| compound | space group | case | functional | remark | electron band mass [m_0] |
|---|---|---|---|---|---|
| CrGaSe3 | P21/m, #11 | nanosheet, 1-layer slab | rVV10 | - | 0.36 |
| MgIn2VF6 | Fm-3m, #225 | - | r2SCAN+U | - | 0.42 |
| TmWO4Br | P-1, #2 | - | r²SCAN | - | 1.80 |
| NiCo2O4 | Imma | - | r2SCAN+U | - | 2.50 |
| CrVSe4 | P-6m2, #187 | - | r2SCAN+rVV10 | - | 1.60 |
| La3NSe3 | C2/m | - | r2SCAN+rVV10 | - | 1.50 |
| Tl3NdTm2Se6 | C2/m, #12 | - | r2SCAN+rVV10 | - | 0.76 |
| KPN2 | Fd-3m, #227 | - | TASK | doubtful | 0.47 |